Calculated properties

KAlSb4 (space group Pnma) by r²SCAN's bands fitted to HSE06's (with spin-orbit coupling) => E<sub>g</sub> used (HSE06+SOC) 0.66 eV
tetragonal Zr<sub>2</sub>VRu<sub>5</sub>B<sub>2</sub> (space group P4/mbm) by DFT (r2SCAN) => CIE 1976 lightness 80, a* 1, CIELAB b* (+ yellow, − blue) -1, CIELAB chroma C* 2
monoclinic NbNi<sub>2</sub>Te<sub>3</sub> (space group P2<sub>1</sub>/m) by r²SCAN+rVV10 => unscreened free-carrier plasma energy ħω_p 1.87 eV, smallest principal value of unscreened ħω_p 0.87 eV, energy of the lowest plasmon mode 17.97 eV, solar absorptance of an opaque sample 57 %, VLT (10 nm film) 28 %, spectral width of the indefinite-permittivity range 0.00 eV
BaMo3Te3 (space group P63/m), neutral Mo vacancy, Mo-rich by r²SCAN+rVV10 => formation energy 0.2 eV